{"formula": "Chevrel-phase TmMo6S8", "xc": "r²SCAN", "average Bader charge of Tm [e]": 2.03, "average Bader charge of Mo [e]": 0.98, "average Bader charge of S [e]": -0.99}
{"formula": "Sr3In4Al2", "sg": "Cm", "xc": "r²SCAN", "average Bader charge of Sr [e]": 1.31, "average Bader charge of In [e]": -0.89, "average Bader charge of Al [e]": -0.18}
{"formula": "LiTc2Br8", "sg": "P1", "xc": "r²SCAN+rVV10", "average Bader charge of Li [e]": 0.90, "average Bader charge of Tc [e]": 1.29, "average Bader charge of Br [e]": -0.43}
{"formula": "Nb2PdS5", "sg": "C2/m", "xc": "r²SCAN", "average Bader charge of Pd [e]": 0.31, "average Bader charge of Nb [e]": 1.77, "average Bader charge of S [e]": -0.77}
{"formula": "Sr2Pd3CuAl4", "sg": "P-4m2", "xc": "r²SCAN", "average Bader charge of Sr [e]": 1.38, "average Bader charge of Pd [e]": -2.27, "average Bader charge of Cu [e]": -1.14, "average Bader charge of Al [e]": 1.30}
{"formula": "KCdP3O9", "sg": "P-6c2", "xc": "r²SCAN", "average Bader charge of K [e]": 0.90, "average Bader charge of Cd [e]": 1.50, "average Bader charge of P [e]": 3.88, "average Bader charge of O [e]": -1.56}
{"formula": "Er2Te4SO14", "sg": "P-1", "xc": "r²SCAN", "average Bader charge of Er [e]": 2.31, "average Bader charge of Te [e]": 2.43, "average Bader charge of S [e]": 4.08, "average Bader charge of O [e]": -1.32}
{"formula": "Co2NiRh", "sg": "I4/mmm", "xc": "r²SCAN", "average Bader charge of Co [e]": 0.27, "average Bader charge of Ni [e]": -0.04, "average Bader charge of Rh [e]": -0.51}
{"formula": "Y2Au3Zn4Ga", "sg": "P-4m2", "xc": "r²SCAN", "average Bader charge of Y [e]": 1.80, "average Bader charge of Au [e]": -1.31, "average Bader charge of Zn [e]": 0.09, "average Bader charge of Ga [e]": -0.03}
{"formula": "Zr3NiIr2Al3", "sg": "P-62m", "xc": "r²SCAN", "average Bader charge of Zr [e]": 1.65, "average Bader charge of Ni [e]": -2.99, "average Bader charge of Ir [e]": -2.96, "average Bader charge of Al [e]": 1.33}
{"formula": "LaMn2C3", "sg": "Cmcm", "xc": "r²SCAN", "average Bader charge of La [e]": 1.70, "average Bader charge of Mn [e]": 0.82, "average Bader charge of C [e]": -1.12}
{"formula": "Pd3Cu2Au7", "sg": "Fmmm", "xc": "r²SCAN", "average Bader charge of Pd [e]": 0.03, "average Bader charge of Cu [e]": 0.41, "average Bader charge of Au [e]": -0.13}
{"formula": "K3BiHg2O6", "sg": "C2/m", "xc": "r²SCAN", "average Bader charge of K [e]": 0.84, "average Bader charge of Bi [e]": 2.48, "average Bader charge of Hg [e]": 0.92, "average Bader charge of O [e]": -1.14}
{"formula": "Y3O", "sg": "R-3c", "xc": "r²SCAN", "average Bader charge of Y [e]": 0.52, "average Bader charge of O [e]": -1.57}
{"formula": "MnTiWO6", "sg": "P-31c", "xc": "r²SCAN+U", "average Bader charge of Mn [e]": 1.65, "average Bader charge of Ti [e]": 2.37, "average Bader charge of W [e]": 3.19, "average Bader charge of O [e]": -1.20}
{"formula": "Sr2InTaO6", "sg": "C2/m", "xc": "r²SCAN", "average Bader charge of Sr [e]": 1.63, "average Bader charge of In [e]": 1.99, "average Bader charge of Ta [e]": 3.00, "average Bader charge of O [e]": -1.38}
{"formula": "LaPt2O4", "sg": "I4_1/a", "xc": "r²SCAN", "average Bader charge of La [e]": 2.21, "average Bader charge of Pt [e]": 1.03, "average Bader charge of O [e]": -1.07}
{"formula": "Mg2NiGa", "sg": "P6_3/mmc", "xc": "r²SCAN", "average Bader charge of Mg [e]": 1.48, "average Bader charge of Ni [e]": -2.18, "average Bader charge of Ga [e]": -0.77}
{"formula": "Ti2WFe", "sg": "P4/mmm", "xc": "r²SCAN", "average Bader charge of Ti [e]": 1.17, "average Bader charge of W [e]": -1.25, "average Bader charge of Fe [e]": -1.10}
{"formula": "Ca2Pd2Al", "sg": "C2/c", "xc": "r²SCAN", "average Bader charge of Ca [e]": 1.36, "average Bader charge of Pd [e]": -1.78, "average Bader charge of Al [e]": 0.86}
{"formula": "Y2MgPt3Ga4", "sg": "P-4m2", "xc": "r²SCAN", "average Bader charge of Y [e]": 1.80, "average Bader charge of Mg [e]": 1.55, "average Bader charge of Pt [e]": -1.73, "average Bader charge of Ga [e]": 0.01}
{"formula": "Ni6Cu5Sn", "sg": "Cmmm", "xc": "r²SCAN", "average Bader charge of Ni [e]": -0.10, "average Bader charge of Cu [e]": 0.01, "average Bader charge of Sn [e]": 0.54}
{"formula": "Sm2Mo2C3", "sg": "C2/m", "xc": "r²SCAN", "average Bader charge of Sm [e]": 1.56, "average Bader charge of Mo [e]": 0.93, "average Bader charge of C [e]": -1.66}
{"formula": "C19H11NO2", "sg": "Pc", "xc": "r²SCAN+rVV10", "average Bader charge of C [e]": 0.15, "average Bader charge of H [e]": 0.07, "average Bader charge of O [e]": -1.15, "average Bader charge of N [e]": -1.27}